Formula, Symmetry, Method, Result
tetragonal intermetallic AlInMnNi, P4/mmm, MACE-MPA-0 (machine-learned potential), unit cell volume (Z = 2) 117.1 Å³
SrNi5P3, Cmcm, r2SCAN, unit cell volume (Z = 4) 482.4 Å³; volume per atom 13.40 Å³
tetragonal intermetallic Ti4Fe, I4/m, EAM (force field), unit cell volume (Z = 2) 161.6 Å³
cementite-type Cr3C, -, PBEsol, unit cell volume (Z = 4) 150.9 Å³
zinc-blende BePo, F-43m, r2SCAN+rVV10, unit cell volume 199.8 Å³; number of formula units Z 4; volume per atom 24.98 Å³
tetragonal Bi2 Br1 Cl1 O2, P4mm, SOGGA, unit cell volume (6 atoms) 115.9 Å³; volume per atom 19.31 Å³
monoclinic yttrium gallium aluminum nitride (YGa7Al24N32), Cm, r2SCANh, unit cell volume 1376 Å³; number of formula units Z 2
In3GaSb2As2, Cm, SCAN+rVV10, unit cell volume (16 atoms) 473.2 Å³; volume per atom 29.57 Å³
monoclinic Ba4 Br2 Cl1 P1, P2/m, r2SCAN+rVV10, unit cell volume (Z = 1) 275.7 Å³; volume per atom 34.46 Å³
Zn2VO4, Imma, HSE06, unit cell volume (Z = 4) 296.5 Å³; volume per atom 10.59 Å³
orthorhombic S2 Si1, Pnnm, HISS, unit cell volume (Z = 2) 100.2 Å³; volume per atom 16.69 Å³
rock-salt CsH, -, r2SCAN+rVV10, unit cell volume 248.7 Å³; number of formula units Z 4
monoclinic copper chloride (CuCl2), C2/c, r2SCAN, unit cell volume (48 atoms) 1065 Å³
monoclinic potassium cobalt hafnium sulfide (KCoHfS3), P2_1/m, r2SCAN, unit cell volume 264.7 Å³; number of formula units Z 2
hexagonal YMnO3, P6_3cm, BLYP, unit cell volume 387.9 Å³; number of formula units Z 6
Co2AgAl, P-6m2, PBE, unit cell volume 53.43 Å³; number of formula units Z 1; volume per atom 13.36 Å³
HfPbCSn, P3m1, PBE, unit cell volume 176.4 Å³; number of atoms in the cell 8; volume per atom 22.05 Å³
rhombohedral Au4 C1 Sr1 Te1, R3m, AM05, unit cell volume (hexagonal axes) 438.2 Å³; number of formula units Z 3
orthorhombic intermetallic CsRb3Ni2Bi4, Amm2, PBEsol, unit cell volume (20 atoms) 707.4 Å³
tetragonal cobalt vanadium germanide (Co2VGe2), I4/mmm, r2SCAN, unit cell volume (10 atoms) 138.4 Å³
cubic Pt1 S1 Te1, F-43m, HSE06, unit cell volume (Z = 16) 1200 Å³
trigonal hafnium zirconium niobium telluride (HfZrNbTe6), P3m1, optPBE-vdW, unit cell volume 274.7 Å³; number of atoms in the cell 9
Ti4Nb3Sn, P4/mmm, PBE, unit cell volume (Z = 1) 142.2 Å³
hexagonal intermetallic Sc2Al, P6_3/mmc, BEEF-vdW, unit cell volume (Z = 2) 127.2 Å³; volume per atom 21.20 Å³
CuI, Cm, vdW-DF-cx, unit cell volume (24 atoms) 637.9 Å³
trigonal intermetallic LaPr4Ga, P-3m1, r2SCAN, unit cell volume (Z = 1) 208.8 Å³; volume per atom 34.80 Å³
orthorhombic zirconium manganese silicide (Zr3Mn2Si3), Amm2, PBE, unit cell volume (Z = 4) 561.3 Å³; volume per atom 17.54 Å³
rhombohedral Ge7 Ni8 Si1, R3, PET-OMat-S (machine-learned potential), unit cell volume (hexagonal axes) 622.7 Å³; number of formula units Z 3
tetragonal intermetallic La2PdCu3Al4, P-4m2, r2SCAN, unit cell volume 189.4 Å³; number of atoms in the cell 10
NbW2Mo5, I4/mmm, PET-OMAD-S (machine-learned potential), unit cell volume (Z = 2) 250.5 Å³; volume per atom 15.66 Å³
monoclinic strontium hafnium cobalt phosphide (SrHf2CoP4), P2_1/m, r2SCAN, unit cell volume 598.7 Å³; number of formula units Z 4; volume per atom 18.71 Å³
tetragonal calcium silver germanide (CaAg2Ge2), I4/mmm, r2SCAN, unit cell volume 203.6 Å³; number of atoms in the cell 10; volume per atom 20.36 Å³